Calculated properties

[r2SCAN+U] NaNdFeWO6 in P2_1, monoclinic: Weiss constant θ without 4f-electron moments = -22 K
[r²SCAN] NdFeSi2 in Cmcm (remark: With all its spins parallel, the crystal lies 4.0 meV per spin above this order in r2SCAN, which is far less than in the model. So its spins don't follow the model, and none of these values can be relied on): Weiss constant θ without 4f-electron moments = -479 K
[r2SCAN+U] Sm2Co(SO4)2(TeO3)2 in P-1, triclinic: Weiss constant θ without 4f-electron moments = -2.8 K